DFT results

formula & symmetry & system & method & remark & result \\
\hline
Cs2LiAsO4 & Cmc21 & at 300 K & r2SCAN & - & phonon frequency below which 50% of the heat is carried for a grain size of 100 nm 35 cm⁻¹; phonon frequency below which 90% of the heat is carried for a grain size of 100 nm 132 cm⁻¹ \\
Nb₃V₂B₆ & Cmmm, orthorhombic & - & r2SCAN & - & NN B–B separation 1.81 Å; NN V–B separation 2.30 Å; NN Nb–B separation 2.36 Å \\
Ba₃Al(BO₃)₃ & R3̄, rhombohedral & - & r2SCAN & - & shear modulus 49.7 GPa; Young's modulus E 127 GPa; Poisson ratio 0.28; mass density 4.96 g/cm^3; hydrostatic bulk modulus 95.7 GPa; universal anisotropy 0.42 \\
Hf₃ZrO₈ & Pnnn, orthorhombic & - & HSE06 & - & calculated direct gap Eg^dir 6.17 eV; calculated band gap including spin-orbit coupling 6.13 eV \\
YAgSn & P6₃mc, hexagonal & holes & HSE06 + spin-orbit coupling & - & thermopower at 600 K for a doping level of 1e+18 cm⁻³ -23 μV K⁻¹; thermopower at 600 K for a doping level of 1e+19 cm⁻³ -23 μV K⁻¹; thermopower at 600 K for a doping level of 1e+20 cm⁻³ -21 μV K⁻¹; thermopower at 600 K for a doping level of 1e+21 cm⁻³ 21 μV K⁻¹ \\
CoIr₂Ga₃ & P4/mmm, tetragonal & - & r2SCAN & - & energy width ΔE of the hyperbolic window 0.00 eV; mean ε2 over 800–2500 nm (interband only, no Drude term) 25 \\
CsTlVCl6 & C2 & - & r²SCAN+U+rVV10 & - & EFG Vzz (V) 8.67 ×10²¹ V/m²; EFG asymmetry parameter η at the V site 0.06; magnitude of the V quadrupole coupling constant 10.9 MHz; highest NQR transition frequency for V 2.34 MHz \\
RbMgSbSe₃ & P2₁/m, monoclinic & - & r²SCAN+rVV10 & - & EFG Vzz (Rb) -2.31 ×10²¹ V/m²; EFG asymmetry parameter η at the Rb site 0.18; magnitude of the Rb quadrupole coupling constant 7.45 MHz; highest NQR transition frequency for Rb 3.74 MHz; EFG Vzz (Mg) 0.54 ×10²¹ V/m²; EFG asymmetry parameter η at the Mg site 0.06 \\
Ag₂GeF₆ & P2₁/c, monoclinic & - & r2SCAN & without LO-TO splitting & highest phonon wavenumber at q = 0 (without LO–TO splitting) 609 cm⁻¹ \\
Tl₂TiO₃ & Pnma, orthorhombic & - & r2SCAN & - & number of electrons in occupied 2p states per O atom 4.9; occupied O 2p band center relative to the valence band maximum -2.64 eV \\
Mn₃Fe(PO₄)₄ & Pm, monoclinic & - & r²SCAN+U shifted to the HSE06 gap & - & energy at which direct absorption first reaches 1 per micrometre 2.81 eV; calculated optical absorption onset relative to Eg 0.04 eV; energy at which direct absorption first reaches 10 per micrometre 3.13 eV; direct-transition absorption coefficient α(589 nm) 0.00 per μm; theoretical maximum power conversion efficiency of a 0.5 μm thick solar cell from direct absorption 6.0 % \\
MgTiIrIn & F-43m & - & r2SCAN & - & band gap pressure coefficient 15.0 meV/GPa; calculated volumetric deformation potential of the energy gap -2.19 eV; calculated derivative of the smallest direct gap with respect to ln V -1.98 eV; hydrostatic bulk modulus 147 GPa \\
LaYSbO2 & I4mm & (100) surface, 5.9 Å film & HSE12 & - & WF 3.0 eV \\
TlAlF₄ & C2/c, monoclinic & - & HSE06 & - & calculated direct gap Eg^dir 5.60 eV; calculated band gap including spin-orbit coupling 5.27 eV; calculated Eg^dir (with SOC) 5.37 eV \\
GaAlO₃ & Pna2₁, orthorhombic & temperature: 300 K & r2SCAN & - & a-axis phonon thermal conductivity κph 4.8 W/m-K; lattice contribution to the b-axis thermal conductivity 4.0 W/m-K; lattice thermal conductivity along the c axis 4.3 W/m-K \\
ZnCrTeO₆ & P3̄1c, trigonal & - & r2SCAN & - & vibrational Helmholtz energy A_vib at 50 K 74 meV atom⁻¹; vibrational Helmholtz energy A_vib at 100 K 72 meV atom⁻¹; vibrational Helmholtz energy A_vib at 200 K 65 meV atom⁻¹; vibrational Helmholtz energy A_vib at 298 K 50 meV atom⁻¹; vibrational Helmholtz energy A_vib at 600 K -28 meV atom⁻¹; vibrational Helmholtz energy A_vib at 1000 K -186 meV atom⁻¹ \\
AuTaS₂ & P6₃/mmc, hexagonal & - & r2SCAN & - & ΔHf -0.9 eV/atom \\
Be₂SnPbP₄ & I4̄, tetragonal & - & PET-OMAD-S (machine-learned potential) & without LO-TO splitting & highest phonon wavenumber at q = 0 (without LO–TO splitting) 602 cm⁻¹ \\
La₂S₃ & R3̄c, rhombohedral & - & r²SCAN+rVV10 & - & NN La–S separation 2.85 Å \\
La3AgSiSe7 & P63 & Ag on La's site, in the growth that favours it most & r²SCAN with HSE06 band edges & - & formation energy with the Fermi level at midgap 0.64 eV \\
BaRuAl₃ & Pm3̄m, cubic & - & r2SCAN & - & NN Ru–Al separation 2.41 Å; NN Ba–Al separation 3.41 Å \\
Na₆(PO₄)₂·H₂O & C2/c, monoclinic & - & r2SCAN & - & number of electrons in occupied 1s states per H atom 0.4; occupied H 1s band center relative to the valence band maximum -7.09 eV; number of electrons in occupied 3p states per P atom 1.1; occupied P 3p band center relative to the valence band maximum -4.35 eV; number of electrons in occupied 2p states per O atom 5.1; occupied O 2p band center relative to the valence band maximum -2.20 eV \\
Sc₇AsS₅ & Cmcm, orthorhombic & (010) surface plane, As-terminated, with 2 S and 2 Sc beneath & r2SCAN & - & WF 4.5 eV \\
Y₅BiTe₄ & Immm, orthorhombic & - & r²SCAN+rVV10 & - & Drude plasma frequency 4.67 eV; rms electron group velocity at EF 6.92 ×10⁵ m/s; product of resistivity and mean free path 16.5 ×10⁻¹⁶ Ω m²; lowest plasma frequency ωp 4.30 eV; maximum plasma frequency 5.22 eV; resistivity × MFP along the best axis 13.7 ×10⁻¹⁶ Ω m² \\